First-principles data

Compound  Symmetry  observed  Functional  Result
arsenopyrite-type FeAsSe  -  band gap 0.6 eV (arsenopyrite type, ceramic, thermal gap, from resistivity at 600-900 K, resistivity vs temperature)  HSE06  theoretical minimum direct band gap 1.78 eV
Ca2YH2F5  Imm2, #44  -  HSE06  theoretical minimum direct band gap 3.75 eV
BaCl2  P-62m  -  HSE06  theoretical minimum direct band gap 5.85 eV
vanadium monoxide (VO)  Pmmn, #59  -  HSE06  theoretical minimum direct band gap 3.59 eV
Sr3BN3  P6_3/m, #176  -  HSE06  theoretical minimum direct band gap 1.52 eV
KOH·H2O  P21  -  HSE06+D3  theoretical minimum direct band gap 6.37 eV; crystal density 2.02 g/cm3; decomposition energy ΔE_d (compound minus competing phases) 18 meV per atom
Be7Al2S10  C2  -  r²SCAN  theoretical minimum direct band gap 2.74 eV
rubidium lutetium indium fluoride Rb2LuInF6  I4/m, #87  -  HSE06  theoretical minimum direct band gap 4.88 eV
rubidium strontium bromide Rb2SrBr4  I4/mmm, #139  -  HSE06  theoretical minimum direct band gap 5.22 eV
lithium iron tungsten oxide Li2FeW2O8  P-1, #2  -  r²SCAN+U  theoretical minimum direct band gap 2.26 eV
cesium palladium selenide Cs2Pd3Se5  P-6m2, #187  -  HSEsol  theoretical minimum direct band gap 1.31 eV; crystal density 5.51 g/cm3; decomposition energy ΔE_d (compound minus competing phases) 75 meV per atom
CaZnOSe  P6_3mc, #186  -  HSE06  theoretical minimum direct band gap 3.24 eV